Simulation summary

When AlGaTe$_{2}$ (Cm) is calculated with DD-r²SCANH, the calculated bandgap is 1.66 eV. We ran r²SCAN+rVV10 on CsBa2LaBr8 (Pmmm) and found that its calculated bandgap is 3.06 eV. When H$_{2}$S$_{3}$ (Fdd2) is calculated with r²SCAN+D4, the calculated bandgap is 3.36 eV. We ran r²SCAN+rVV10 on Sr3SnN (C2/m) and found that its calculated bandgap is 0.32 eV. We ran HSE on CuMn4O8 (C2/m) and found that its calculated bandgap is 2.47 eV. We ran r²SCAN+rVV10 on Rb$_{2}$ScPaSe$_{4}$ (P2/m) and found that its calculated bandgap is 0.00 eV. When Rb$_{3}$CoRh$_{2}$S$_{6}$ (C2/m) is calculated with HSE, the calculated bandgap is 2.33 eV. We ran HSE on LaWBO$_{6}$ (P2$_{1}$) and found that its calculated bandgap is 5.49 eV.